Computed values

Yb4Bi2O (I4/mmm)
functional: MACE-MPA-0 (machine-learned potential)
remark: without LO-TO splitting
maximum zone-center phonon frequency (no LO-TO splitting): 271 cm-1

N1 Se2 (P1)
functional: r2SCAN+rVV10
remark: without LO-TO splitting
maximum zone-center phonon frequency (no LO-TO splitting): 2392 cm-1